DFT results

Calculations on ordered HgS0.2Se0.2Te0.6 (R3m) ((0001) plane strained biaxially by -0.8%) with SOGGA yield an E_strained − E_unstrained of 0.997 meV/atom and an average in-plane stress (tensile positive) of -0.630 GPa.
With GGA-PBEsol, we obtain for thortveitite (scandium disilicate) (C2/m) ((100) plane strained biaxially by +1.5%) an E_strained − E_unstrained of 3.886 meV/atom and an average in-plane stress (tensile positive) of 3.615 GPa.
Calculations on Cs4TlBr5 (I4) (-0.5% biaxial strain in the (001) plane) with r²SCAN yield an E_strained − E_unstrained of 0.252 meV/atom and an average in-plane stress (tensile positive) of -0.173 GPa.
With r²SCAN, we obtain for Bi2O2S (Pnnm) (+1% biaxial strain in the (100) plane) an E_strained − E_unstrained of 1.458 meV/atom and an average in-plane stress (tensile positive) of 1.461 GPa.
Calculations on Co8NiAg (P3m1) ((11-20) plane strained biaxially by +3%) with SevenNet-0 (machine-learned potential) yield an E_strained − E_unstrained of 16.65 meV/atom and an average in-plane stress (tensile positive) of 7.437 GPa.
Calculations on Ti2Ta5 (I4/mmm) ((100) plane strained biaxially by -3.6%) with PET-OMAD-S (machine-learned potential) yield an E_strained − E_unstrained of 19.71 meV/atom and an average in-plane stress (tensile positive) of -5.950 GPa.
Calculations on ordered HgSe0.2Te0.8 (I-4m2) (applied [001]–[110] shear of +1.8%) with PET-OMat-S (machine-learned potential) yield an E_strained − E_unstrained of 0.766 meV/atom and a stress in shear of 0.376 GPa.
Calculations on karrooite (magnesium dititanate) ((010) plane strained biaxially by -1.6%) with rigid-ion Morse (force field) yield an E_strained − E_unstrained of 6.456 meV/atom and an average in-plane stress (tensile positive) of -5.652 GPa.